First-principles data

compound & space group & system & theory & remark & result & experimental value \\
\hline
Y$_2$MgGe$_2$ & P4/mbm & holes & HSE06 with spin–orbit coupling & - & thermoelectric power at 600 K and a carrier density of 1e+18 cm⁻³ 3 uV/K; thermoelectric power at 600 K and a carrier density of 1e+19 cm⁻³ 3 uV/K; thermoelectric power at 600 K and a carrier density of 1e+20 cm⁻³ 3 uV/K; thermoelectric power at 600 K and a carrier density of 1e+21 cm⁻³ 2 uV/K & - \\
CaO$_2$ & C2/c & holes & r2SCAN with spin–orbit coupling & - & thermoelectric power at 600 K and a carrier density of 1e+18 cm⁻³ 826 uV/K; thermoelectric power at 600 K and a carrier density of 1e+19 cm⁻³ 628 uV/K; thermoelectric power at 600 K and a carrier density of 1e+20 cm⁻³ 430 uV/K; thermoelectric power at 600 K and a carrier density of 1e+21 cm⁻³ 235 uV/K & - \\
TiAtCl$_2$ & Amm2 & - & HSE06 & - & theoretical direct band gap 2.31 eV; theoretical band gap with SOC 2.06 eV & - \\
α-AlF$_3$ & - & - & a fit to the RPA's screening (on r2SCAN's bands) & - & inverse range of the dielectric screening 1.52 Å⁻¹ & - \\
LaCo$_5$P$_3$ & Cmcm & - & r2SCAN & - & slope of ln(magnetic moment) vs. ln(volume) 3.64; K 173 GPa & - \\
NiTi6N7 & C2/m & - & PBEsol+DMFT at 600 K with a fixed double counting, paramagnetic & - & E$_g$ (DMFT, paramagnetic) 0.0 eV; correlation-induced mass enhancement calculated with DMFT 1.73; γ$_{DMFT}$ per f.u. 26.3 mJ/(mol K²); largest instantaneous local magnetic moment along one axis from DMFT 1.43 μB; largest long-lived local moment of the paramagnet along a single axis from dynamical mean-field theory 1.08 μB & - \\
InCuRbF6 & Imma, No. 74 & - & r2SCAN & - & formation energy per atom -2.54 eV atom⁻¹ & - \\
Ti & P6/mmm & -0.5% uniaxial strain along [0001] & TPSS & - & theoretical energy gap 0.00 eV & unstrained Ti (P63/mmc): band gap = 0 eV (a metal, no gap) \\
KSrCu2F8 & I-4 & - & r2SCAN & - & magnetic polarization J 0.071 T; spin polarization of the density of states at the Fermi level -86 % & - \\
SrCaMgSi$_2$O$_7$ & P2$_1$ & - & r2SCAN & - & electron–LO-phonon coupling constant α$_e$ 2.94; polaron binding energy for electrons 164 meV; electron-polaron mass m$_{pol}$ 0.88 m₀; dimensionless Fröhlich hole–phonon coupling constant 10.7; average LO phonon energy 54 meV & - \\
AgH2OCl & Pmma & +1% biaxial strain in the (001) plane & r2SCAN & doubtful & directionally averaged hole effective mass (harmonic mean) 1.075 m₀ & - \\
YPd9Ga2 & P4/mmm & - & r2SCAN & - & wavelength of the dip in R(λ) 610 nm; reflectance at the dip 55 % & - \\
MoAs$_2$ & Cmc2$_1$ & - & r2SCAN & - & formation energy per atom -0.25 eV atom⁻¹ & - \\
UCs2F6 & P-3m1, No. 164 & - & r2SCAN+U & - & U spin moment magnitude (with SOC) 1.57 μB; spin contribution to the total magnetic moment with SOC 1.91 μB per formula unit & - \\
C$_{11}$H$_9$AgClN$_3$S & P$\bar{1}$ & - & r2SCAN+rVV10 & - & E_above_hull 262 meV per atom; crystal binding energy relative to isolated atoms 4.92 eV atom⁻¹; ρ 2.08 g/cm3 & - \\
Y$_4$AgBiS$_8$ & R3m & - & HSE06 & - & theoretical energy gap 2.79 eV & - \\
Li$_3$Y(BO$_3$)$_2$ & P2$_1$/c & - & r2SCAN & - & B/G ratio 1.98; longitudinal sound velocity v$_L$ 6.94 km s⁻¹; shear sound velocity 3.82 km s⁻¹; Debye-averaged speed of sound 4.25 km s⁻¹; Debye temperature (Θ$_D$) 584 K; κ$_L$,min 1.7 W m-1 K-1 & - \\
trigonal La$_2$O$_3$(0001) with a trigonal SrMg$_2$Sb$_2$(0001) overlayer & - & - & r2SCAN+rVV10 with HSE06 band edges & - & ΔE$_v$ (SrMg$_2$Sb$_2$ relative to La$_2$O$_3$) 3.40 eV; ΔE$_c$ (SrMg$_2$Sb$_2$ relative to La$_2$O$_3$) -0.584 eV & - \\
CoZrF6 & R-3m & - & HSE06 & - & theoretical energy gap 5.03 eV & - \\
TaNb$_2$Mo$_3$ & P4/mmm & - & r2SCAN & - & a-axis lattice constant 3.219 Å; lattice parameter c 9.641 Å; ρ 10.88 g/cm3; mean nearest-neighbour distance 2.785 Å & - \\
Li$_5$SbS$_4$Cl$_2$ & Amm2 & - & r2SCAN & - & theoretical direct band gap 2.65 eV; theoretical band gap with SOC 2.57 eV & - \\
La$_2$Ni$_4$Ge$_3$P & P4mm & - & r2SCAN & - & C$_{11}$ 216 GPa; C$_{12}$ 68.2 GPa; C$_{13}$ 80.6 GPa; C$_{33}$ 147 GPa; C$_{44}$ 60.1 GPa; C$_{66}$ 47.1 GPa & - \\
MnSiON & Pca2$_1$ & - & r2SCAN+U and HSE06 & signs depend on the cell's orientation & piezoelectric strain tensor component d$_{15}$ -0.6 pC/N; piezoelectric strain tensor component d$_{24}$ 1.7 pC/N; piezoelectric strain tensor component d$_{31}$ -9.0 pC/N; piezoelectric strain tensor component d$_{32}$ -3.3 pC/N; piezoelectric strain tensor component d$_{33}$ 16.3 pC/N & - \\
C & Fd-3m & electrons & HSE06 with spin–orbit coupling & - & thermoelectric power at 600 K and a carrier density of 1e+18 cm⁻³ -643 uV/K; thermoelectric power at 600 K and a carrier density of 1e+19 cm⁻³ -445 uV/K; thermoelectric power at 600 K and a carrier density of 1e+20 cm⁻³ -251 uV/K; thermoelectric power at 600 K and a carrier density of 1e+21 cm⁻³ -91 uV/K & - \\